We ran PET-OMAD-S (machine-learned potential) on Pb4Ga4GeS12 [P-421c] (+3.6% biaxial strain in the (001) plane) (remark: without LO-TO splitting) and found that its top zone-centre optical mode is 377 cm^-1.
When Ga₂AlN₂Sb [P3m1] is calculated with HSE06 (remark: without LO-TO splitting), the top zone-centre optical mode is 696 cm^-1.